First-principles data

Task: estimate the PBEsol result for GaAl₂P₂As in I4̄m2.
Answer: lowest optical phonon at the zone centre (negative if imaginary) 90.62 cm⁻¹, mean electronic relative permittivity 9.565, mean linear thermal expansion coefficient at 300 K 3.896 10⁻⁶/K, mean Grüneisen parameter at 300 K 0.558, heat capacity at constant pressure at 300 K 129.42 J/(mol K) and entropy at 298.15 K 150.84 J/(mol K)

Task: estimate the PBEsol, harmonic result for CaAlSi in I4₁md (element: Al).
Answer: ratio of the lowest phonon gap's upper edge to its lower (1 if there is no gap) by PBEsol 1.05, zero-point energy by PBEsol 40.4 meV per atom, vibrational entropy at 298 K by PBEsol 86.7 J/(mol K), mean frequency of Al's vibrations by PBEsol 245 cm⁻¹, mean force constant of Al by PBEsol 125 N/m and root-mean-square displacement of Al along one axis at 0 K by PBEsol 0.0664 Å

Q: What does PBEsol give for chalcopyrite AgGaTe₂ (remark: doubtful: differences from other cells or methods may come from unequal k-meshes, smearings or other settings)?
A: The mean linear thermal expansion coefficient at 300 K is 6.519 10⁻⁶/K, the mean Grüneisen parameter at 300 K is 0.715, the heat capacity at constant pressure at 300 K is 96.96 J/(mol K) and the entropy at 298.15 K is 177.36 J/(mol K).
Measurements on it find a linear thermal expansion coefficient of 4.2 10⁻⁶/K and a standard entropy of 186.8 J/(mol K) (298 K, EMF).

Task: estimate the PBEsol result for L12 NbIr₃.
Answer: mean linear thermal expansion coefficient at 300 K 5.913 10⁻⁶/K, mean Grüneisen parameter at 300 K 2.277, heat capacity at constant pressure at 300 K 97.00 J/(mol K) and entropy at 298.15 K 131.44 J/(mol K)

Task: estimate the PBEsol result for Ca₂AsI in R3̄m.
Answer: mean linear thermal expansion coefficient at 300 K 20.01 10⁻⁶/K, mean Grüneisen parameter at 300 K 1.513, heat capacity at constant pressure at 300 K 98.52 J/(mol K) and entropy at 298.15 K 159.16 J/(mol K)

Q: What does PBEsol give for CaBGeH in P3m1?
A: The lowest optical phonon at the zone centre (negative if imaginary) is 197.7 cm⁻¹, the mean linear thermal expansion coefficient at 300 K is 10.23 10⁻⁶/K, the thermal expansion coefficient across the c axis at 300 K is 8.286 10⁻⁶/K, the thermal expansion coefficient along the c axis at 300 K is 14.13 10⁻⁶/K, the mean Grüneisen parameter at 300 K is 1.130 and the heat capacity at constant pressure at 300 K is 65.92 J/(mol K).

Task: estimate the PBEsol, harmonic result for ScNi₂P₂ in I4/mmm.
Answer: ratio of the lowest phonon gap's upper edge to its lower (1 if there is no gap) by PBEsol 1.28, zero-point energy by PBEsol 46.4 meV per atom, vibrational entropy at 298 K by PBEsol 123.0 J/(mol K) and harmonic heat capacity at 298 K by PBEsol 109.0 J/(mol K)

Q: What does PBEsol give for Hf₂ZrC₃ in I4/mmm?
A: The lowest optical phonon at the zone centre (negative if imaginary) is 134.2 cm⁻¹, the mean linear thermal expansion coefficient at 300 K is 5.301 10⁻⁶/K, the mean Grüneisen parameter at 300 K is 1.562, the heat capacity at constant pressure at 300 K is 114.12 J/(mol K) and the entropy at 298.15 K is 113.52 J/(mol K).

Q: What does PBEsol give for hexagonal diamond Si in P63/mmc?
A: The entropy at 298.15 K is 19.86 J/(mol K).
Experiment gives Si (cubic, Fd-3m) a standard entropy of 4.5 cal/(mol K).

Q: What does PET-OMAD-S (machine-learned potential) give for wurtzite BeS?
A: The lowest optical phonon at the zone centre (negative if imaginary) is 154.0 cm⁻¹, the mean linear thermal expansion coefficient at 300 K is 5.534 10⁻⁶/K, the thermal expansion coefficient across the c axis at 300 K is 4.826 10⁻⁶/K, the thermal expansion coefficient along the c axis at 300 K is 6.949 10⁻⁶/K, the mean Grüneisen parameter at 300 K is 0.724 and the heat capacity at constant pressure at 300 K is 36.32 J/(mol K).
In the lab, BeS (F-43m) shows a heat capacity of 34 J/(mol K) (298 K).

Task: estimate the PBEsol result for ordered YSe₀.₅S₀.₅ in P4/mmm.
Answer: mean linear thermal expansion coefficient at 300 K 12.43 10⁻⁶/K, mean Grüneisen parameter at 300 K 1.952, heat capacity at constant pressure at 300 K 48.50 J/(mol K) and entropy at 298.15 K 67.70 J/(mol K)

Task: estimate the a learned potential, harmonic, at constant volume, on a structure that the potential relaxed and DFT didn't result for Cs₂AgGaF₆ in Fm3̄m.
Answer: harmonic heat capacity at 298 K by a learned potential 223 J/(mol K)